Compound  Space group  Method  Result
monoclinic Pb₂Cu(BO₃)₂  P2₁/c  r2SCAN  copper site moment 0.67 μB
tetragonal GdScSb  P4/nmm  r2SCAN+rVV10  scandium site moment 0.33 μB
triclinic Sr₈Rh₂Pd  P1̄  r2SCAN  rhodium site moment 0.13 μB
rhombohedral CaMn₂PuO₆  R3  r2SCAN+U  plutonium site moment 3.90 μB
triclinic Ni₁₃Pd₂  P1̄  r2SCAN  palladium site moment 0.21 μB
Na9FeMo6O24  R-3  r2SCAN+U  iron site moment 4.03 μB
tetragonal Sc₉Hf₂Zr  P4/mmm  r2SCAN  zirconium site moment 0.04 μB
hexagonal NpB₂  P6/mmm  r2SCAN  neptunium site moment 2.63 μB; boron site moment -0.05 μB